- orthorhombic CsTaB2O6 [Pmn21], Cs_i, Δμ at the growth limit of lowest defect ΔHf: r2SCAN with HSE06 band edges (remark: further charges may be stable) defect formation energy ΔHD,q (q = +1, EF = EV) -2.15 eV, defect formation energy ΔHD,q (q = 0, EF = EV) 2.33 eV
- 4H-silicon carbide [P63mc], Rh_C, 2a site at x = 0, y = 0, z = 0.19, growth conditions giving the lowest defect formation energy: r2SCAN with HSE06 band edges defect formation energy ΔHD,q (q = +1, EF = EV) 3.15 eV, defect formation energy ΔHD,q (q = 0, EF = EV) 5.68 eV, defect formation energy ΔHD,q (q = -1, EF = EV) 8.41 eV
- Sr2MgMoO6 [I4/m], interstitial H, in the growth that favours it most: r2SCAN with HSE06 band edges (remark: further charges may be stable) defect formation energy ΔHD,q (q = +1, EF = EV) -1.64 eV, defect formation energy ΔHD,q (q = 0, EF = EV) 1.25 eV
- monoclinic Na2Ge3P3 [C2/m], Se_P, 4i, frac. coords. 0.25 0 0.8, growth conditions minimizing the defect's E_form: r2SCAN with HSE06 band edges (remark: further charges may be stable) defect formation energy ΔHD,q (q = +1, EF = EV) 0.27 eV
- triclinic Na2Ba2UO2S4 [P-1], V_S, 2i, frac. coords. 0.32 0.66 0.82, growth conditions minimizing the defect's E_form: r2SCAN with HSE06 band edges (remark: further charges may be stable) defect formation energy ΔHD,q (q = +2, EF = EV) -1.20 eV, defect formation energy ΔHD,q (q = +1, EF = EV) -0.28 eV
- tetragonal aluminum nitride [P42/mnm], Mg_Al, Δμ at the growth limit of lowest defect ΔHf: r2SCAN with HSE06 band edges (remark: further charges may be stable) defect formation energy ΔHD,q (q = 0, EF = EV) 2.16 eV, defect formation energy ΔHD,q (q = -1, EF = EV) 3.29 eV
- orthorhombic CaPdP2O7 [Imma], F_O, Wyckoff position 8h (0, 0.06, 0.7), at the chemical potential limit most favourable to the defect: r2SCAN with HSE06 band edges defect formation energy ΔHD,q (q = +1, EF = EV) 0.34 eV, defect formation energy ΔHD,q (q = 0, EF = EV) 1.54 eV
- trigonal MgHgS2 [P3m1], La_Hg, Δμ at the growth limit of lowest defect ΔHf: r2SCAN with HSE06 band edges defect formation energy ΔHD,q (q = +1, EF = EV) 0.01 eV, defect formation energy ΔHD,q (q = 0, EF = EV) 1.72 eV, defect formation energy ΔHD,q (q = -1, EF = EV) 4.11 eV
- monoclinic Na3Cd2AsO6 [C2/m], In_Cd, Δμ at the growth limit of lowest defect ΔHf: r2SCAN with HSE06 band edges (remark: further charges may be stable) defect formation energy ΔHD,q (q = +1, EF = EV) -2.08 eV, defect formation energy ΔHD,q (q = -1, EF = EV) 3.97 eV
- orthorhombic Ba2MgBiSb [Cmc21], V_Sb, Δμ at the growth limit of lowest defect ΔHf: r2SCAN+rVV10 with HSE06 band edges (remark: further charges may be stable) defect formation energy ΔHD,q (q = +2, EF = EV) 0.11 eV, defect formation energy ΔHD,q (q = +1, EF = EV) 0.66 eV, defect formation energy ΔHD,q (q = 0, EF = EV) 1.84 eV
- orthorhombic AgAlTeSe [I212121], Sr_Ag, Δμ at the growth limit of lowest defect ΔHf: r2SCAN+rVV10 with HSE06 band edges defect formation energy ΔHD,q (q = +1, EF = EV) 0.49 eV, defect formation energy ΔHD,q (q = 0, EF = EV) 2.53 eV, defect formation energy ΔHD,q (q = -1, EF = EV) 5.04 eV
- tetragonal Zn3BeS4 [I-42m], V_S, Δμ at the growth limit of lowest defect ΔHf: r2SCAN with HSE06 band edges (remark: further charges may be stable) defect formation energy ΔHD,q (q = +2, EF = EV) -1.24 eV, defect formation energy ΔHD,q (q = +1, EF = EV) 0.70 eV, defect formation energy ΔHD,q (q = 0, EF = EV) 1.85 eV, defect formation energy ΔHD,q (q = -1, EF = EV) 5.31 eV, defect formation energy ΔHD,q (q = -2, EF = EV) 8.61 eV, defect formation energy ΔHD,q (q = -3, EF = EV) 13.27 eV
- Zn2Sn2As3P [C2], Sm on Zn's site, in the growth that favours it most: r2SCAN+rVV10 with HSE06 band edges defect formation energy ΔHD,q (q = +1, EF = EV) 1.79 eV, defect formation energy ΔHD,q (q = 0, EF = EV) 2.76 eV, defect formation energy ΔHD,q (q = -1, EF = EV) 4.28 eV
- perovskite YGaO3 [Pnma], Y on Ga's site, in the growth that favours it most: r2SCAN with HSE06 band edges defect formation energy ΔHD,q (q = +2, EF = EV) 1.51 eV, defect formation energy ΔHD,q (q = +1, EF = EV) 0.73 eV, defect formation energy ΔHD,q (q = 0, EF = EV) 1.54 eV
- orthorhombic Ta2Ni3S8 [Pbam], Mo_Ta, Δμ at the growth limit of lowest defect ΔHf: r2SCAN with HSE06 band edges (remark: further charges may be stable) defect formation energy ΔHD,q (q = +1, EF = EV) -0.23 eV, defect formation energy ΔHD,q (q = 0, EF = EV) 0.65 eV, defect formation energy ΔHD,q (q = -1, EF = EV) 1.89 eV
- tetragonal double perovskite Sr2GaSbO6, N_O, Wyckoff position 4e (0, 0, 0.25), at the chemical potential limit most favorable to the defect: r2SCAN with HSE06 band edges defect formation energy ΔHD,q (q = +1, EF = EV) 2.12 eV, defect formation energy ΔHD,q (q = 0, EF = EV) 3.48 eV, defect formation energy ΔHD,q (q = -1, EF = EV) 5.72 eV
- chalcopyrite copper aluminum diselenide [I-42d], H_i, Δμ at the growth limit of lowest defect ΔHf: r2SCAN with HSE06 band edges defect formation energy ΔHD,q (q = +1, EF = EV) 1.07 eV, defect formation energy ΔHD,q (q = -1, EF = EV) 2.94 eV
- monoclinic Cu2HfTe2S [C2/m], H_i, Δμ at the growth limit of lowest defect ΔHf: r2SCAN with HSE06 band edges defect formation energy ΔHD,q (q = +1, EF = EV) 1.80 eV, defect formation energy ΔHD,q (q = 0, EF = EV) 1.97 eV, defect formation energy ΔHD,q (q = -1, EF = EV) 2.46 eV
- tetragonal Cd2SnSiP4 [I-4], In_Cd, 2a site at x = 0, y = 0, z = 0, growth conditions giving the lowest defect formation energy: r2SCAN with HSE06 band edges defect formation energy ΔHD,q (q = +1, EF = EV) -0.85 eV, defect formation energy ΔHD,q (q = 0, EF = EV) 1.09 eV, defect formation energy ΔHD,q (q = -1, EF = EV) 3.31 eV
- orthorhombic BaYAgSe3 [Cmcm], Tb_Y, Δμ at the growth limit of lowest defect ΔHf: r2SCAN+rVV10 with HSE06 band edges defect formation energy ΔHD,q (q = 0, EF = EV) 0.05 eV
- 2H-zinc selenide, O_Se, Δμ at the growth limit of lowest defect ΔHf: r2SCAN with HSE06 band edges defect formation energy ΔHD,q (q = 0, EF = EV) 1.02 eV, defect formation energy ΔHD,q (q = -1, EF = EV) 3.79 eV
- perovskite calcium hafnium sulfide, V_S, Wyckoff 4c, x = 0.47, y = 0.25, z = 0.62, in the chemical potential limit that most favors the defect: r2SCAN with HSE06 band edges (remark: further charges may be stable) defect formation energy ΔHD,q (q = +2, EF = EV) -1.79 eV, defect formation energy ΔHD,q (q = +1, EF = EV) 0.33 eV
- tetragonal CuZn2AlSe4 [I-42m], Pm_Cu, Δμ at the growth limit of lowest defect ΔHf: r2SCAN with HSE06 band edges defect formation energy ΔHD,q (q = +2, EF = EV) 0.81 eV, defect formation energy ΔHD,q (q = +1, EF = EV) 2.52 eV, defect formation energy ΔHD,q (q = 0, EF = EV) 4.43 eV, defect formation energy ΔHD,q (q = -1, EF = EV) 7.22 eV, defect formation energy ΔHD,q (q = -2, EF = EV) 9.52 eV
- orthorhombic Zn2TaN3 [Cmc21], V_N, 8b lattice site, (x, y, z) = (0.16, 0.17, 0.38), host decomposition phases as chemical reservoirs: r2SCAN with HSE06 band edges defect formation energy ΔHD,q (q = +3, EF = EV) -0.60 eV, defect formation energy ΔHD,q (q = +2, EF = EV) -0.42 eV, defect formation energy ΔHD,q (q = +1, EF = EV) 0.32 eV, defect formation energy ΔHD,q (q = 0, EF = EV) 2.81 eV, defect formation energy ΔHD,q (q = -1, EF = EV) 5.76 eV, defect formation energy ΔHD,q (q = -2, EF = EV) 9.05 eV
- monoclinic gallium oxide, Ni_i, Δμ at the growth limit of lowest defect ΔHf: r2SCAN with HSE06 band edges (remark: further charges may be stable) defect formation energy ΔHD,q (q = +4, EF = EV) -4.08 eV, defect formation energy ΔHD,q (q = +3, EF = EV) -3.31 eV, defect formation energy ΔHD,q (q = +1, EF = EV) 0.07 eV, defect formation energy ΔHD,q (q = 0, EF = EV) 3.50 eV
- monoclinic AcBi3S6 [P21/m], S_Bi, Wyckoff position 2e (0.34, 0.25, 0.9), at the chemical potential limit most favorable to the defect: r2SCAN+rVV10 with HSE06 band edges (remark: further charges may be stable) defect formation energy ΔHD,q (q = +1, EF = EV) 1.05 eV, defect formation energy ΔHD,q (q = 0, EF = EV) 2.23 eV, defect formation energy ΔHD,q (q = -1, EF = EV) 3.26 eV
- monoclinic Cu2CdGeTeSe3 [Cm], In_Cd, Δμ at the growth limit of lowest defect ΔHf: r2SCAN+rVV10 with HSE06 band edges (remark: further charges may be stable) defect formation energy ΔHD,q (q = +1, EF = EV) -0.08 eV, defect formation energy ΔHD,q (q = 0, EF = EV) 0.71 eV
- cubic cesium tellurium iodide [Fm-3m], Sb_Te, at the chemical potentials of the host's decomposition phases: r2SCAN+rVV10 with HSE06 band edges defect formation energy ΔHD,q (q = -1, EF = EV) 1.31 eV
- tetragonal Ca2Ge7O16 [P-4b2], Ge_i, Δμ at the growth limit of lowest defect ΔHf: r2SCAN with HSE06 band edges (remark: further charges may be stable) defect formation energy ΔHD,q (q = +4, EF = EV) -8.36 eV, defect formation energy ΔHD,q (q = +2, EF = EV) -4.59 eV, defect formation energy ΔHD,q (q = 0, EF = EV) 2.77 eV
- rhombohedral CaZr(SO4)3 [R3c], V_O, 18b (0.03 0.21 0.56), allowed μi giving the lowest defect E_form: r2SCAN with HSE06 band edges (remark: further charges may be stable) defect formation energy ΔHD,q (q = +1, EF = EV) -1.10 eV, defect formation energy ΔHD,q (q = 0, EF = EV) 0.60 eV
- hexagonal SrSnSi3O9 [P-6c2], F_O, Wyckoff position 12l (0.09, 0.4, 0.11), growth limit with the lowest defect formation energy: r2SCAN with HSE06 band edges defect formation energy ΔHD,q (q = +1, EF = EV) -1.95 eV, defect formation energy ΔHD,q (q = 0, EF = EV) 2.75 eV, defect formation energy ΔHD,q (q = -1, EF = EV) 7.04 eV
- huntite-type neodymium gallium borate, H_i, Δμ at the growth limit of lowest defect ΔHf: r2SCAN with HSE06 band edges defect formation energy ΔHD,q (q = +1, EF = EV) -2.04 eV, defect formation energy ΔHD,q (q = -1, EF = EV) 6.32 eV